Computed values

HSE06+BSE run on calcium peroxide in No. 205 finished: EB of the lowest-lying direct exciton = 2.729 eV, EX (lowest bright state) = 2.885 eV, n_BSE(589 nm) = 1.811; vs expt.: CaO2 (tetragonal, I4/mmm): refractive index = 1.895 (at 589 nm)